First-principles data

We ran PBEsol with the coupling to phonons on Sc4Tc3Ni [Im-3m] and found that its γ is 44.40 mJ/(mol K²).

We ran PBEsol with the coupling to phonons on Ca2Rh3Ge [R-3m] and found that its γ is 9.61 mJ/(mol K²).

When Ti3Ru3AsP2 [P3] is calculated with PBEsol with the coupling to phonons, the γ is 50.43 mJ/(mol K²).